First-principles data

Calculations on a tin–boron defect pair (Sn_Ge–B_Si) in zinc-blende SiGe (ordered alloy) with HSE06 (remark: B_Si–Sn_Ge(-1) can rearrange into a lower defect; B_Si(-1) can rearrange into a lower defect; Sn_Ge(0) can rearrange into a lower defect) yield a complex binding energy (isolated defects minus complex) for p-type limit, E_F = E_v of 0.16 eV, a complex binding energy (isolated defects minus complex) for E_F = E_v + E_g/2 of 0.16 eV, a complex binding energy (isolated defects minus complex) for n-type limit, E_F = E_c of 0.16 eV and a complex binding energy (isolated defects minus complex) for neutral defects of 0.16 eV.